Simulation summary

Pd2Pt2GeSi (#187); DFT-r2SCAN; conventional cell volume 87.88 Å³; number of formula units Z 1; volume per atom 14.65 Å³
Pt2In3 (#164); PET-MAD-S 1.6 (machine-learned potential); conventional cell volume 100.6 Å³; number of atoms in the cell 5
Na6LiAgS4 (#12); DFT-PBEsol; volume of the unit cell (Z = 2) 546.6 Å³; volume per atom 22.78 Å³
Ga2PSb (#160); optB86b-vdW; volume of the conventional unit cell (hexagonal axes) 297.1 Å³; number of formula units Z 3
Si2SnGe (P4/mmm); DFT-PBE; volume of the unit cell 81.89 Å³; number of atoms in the cell 4; volume per atom 20.47 Å³
AgZnScTe3 (R3m); DFT-r2SCAN; cell volume (hexagonal axes, Z = 3) 523.1 Å³
TiAuAg2 (#123); DFT-PBEsol; cell volume V (Z = 1) 67.20 Å³
SrCrHO2 (#123); DFT-PBE; volume of the conventional unit cell (Z = 1) 55.65 Å³
RaBaSe2 (#166); vdW-DF-cx; unit cell volume (hexagonal axes) 443.5 Å³; number of formula units Z 3; volume per atom 36.96 Å³
MgZr2Zn (P4/mmm); DFT-r2SCAN; unit-cell volume 79.72 Å³; number of formula units Z 1
Zr4Co2N (Fd-3m); DFT-r2SCAN; cell volume V 1801 Å³; number of formula units Z 16
C17H16N2S3 (#2); r2SCAN+rVV10; unit-cell volume (76 atoms) 783.6 Å³
AgSn (#191); MACE-MPA-0 (machine-learned potential); unit-cell volume (6 atoms) 147.9 Å³
B2 ZrRu (Pm-3m); revPBE; conventional cell volume (Z = 1) 35.50 Å³
RbTi2O4 (#12); DFT-r2SCAN; cell volume 182.3 Å³; number of atoms in the cell 14
FePdNi4 (#216); DFT-PBEsol; unit cell volume 276.9 Å³; number of atoms in the cell 24
In2B2AsBi3 (#5); r2SCAN+SOC; volume of the unit cell 417.5 Å³; number of formula units Z 2; volume per atom 26.09 Å³
BaSrIr2O6 (#156); DFT-PBEsol; conventional cell volume (10 atoms) 142.9 Å³; volume per atom 14.29 Å³
In3GaSe3S (#6); r2SCAN+rVV10; volume of the unit cell 218.5 Å³; number of formula units Z 1
ordered In0.25Ga0.75N (#160); DFT-PBEsol; volume of the conventional unit cell (hexagonal axes) 296.7 Å³; number of atoms in the cell 24
CaCo2SbO6 (R3); DFT-r2SCAN; volume of the unit cell (hexagonal axes) 336.6 Å³; number of atoms in the cell 30
Ni2Au3Zn2Ga (#129); DFT-r2SCAN; unit cell volume (16 atoms) 227.5 Å³; volume per atom 14.22 Å³
Sb2Se (#164); r2SCAN+D4; volume of the conventional unit cell (9 atoms) 263.2 Å³; volume per atom 29.24 Å³
CdS (R3m); PET-MAD-S 1.6 (machine-learned potential); cell volume (hexagonal axes) 456.6 Å³; number of formula units Z 9; volume per atom 25.37 Å³
HfSn2S3Se3 (#156); rev-vdW-DF2; cell volume 217.1 Å³; number of atoms in the cell 9; volume per atom 24.12 Å³
Cu2GeSiO6 (#51); r2SCAN+U; unit cell volume (20 atoms) 236.0 Å³; volume per atom 11.80 Å³
RuS2 (#136); DFT-PBEsol; volume of the unit cell 101.3 Å³; number of atoms in the cell 6
SnCl3 (#12); r2SCAN+D3(BJ); volume of the unit cell 549.0 Å³; number of atoms in the cell 16
HoCo2Ge2 (#139); DFT-PBE; unit cell volume 157.4 Å³; number of formula units Z 2
Cu2GaAlO4 (#187); MACE-MPA-0 (machine-learned potential); unit cell volume (16 atoms) 173.8 Å³
Au3Cu (Pmmn); EAM (force field); unit cell volume (Z = 2) 126.1 Å³
YFe3Si2 (#191); DFT-r2SCAN; cell volume 86.10 Å³; number of atoms in the cell 6